Crystal; Space group; Theory; Density of states at the Fermi level with spin-orbit coupling [per eV per atom]; SOC-corrected cohesive energy [eV/atom]
TiTaCrIr; F-43m, cubic; r²SCAN; 0.22; 6.01